r2SCAN with spin-orbit coupling, by independent particles and with the shift to HSE06's gap, where absorption reaches 1 per μm predicts that YSr3SbTe3 (P4/mmm) (gap: HSE06, wavelength: 589, thickness: 500) has a photon energy at which the absorption coefficient reaches 1 μm⁻¹ with spin-orbit coupling of 0.49 eV.